Computed values

revPBE gives Mg3Al2Si3O12 (space group Ia-3d) (remark: the highest of several) a LO phonon at Γ of 994 cm⁻¹.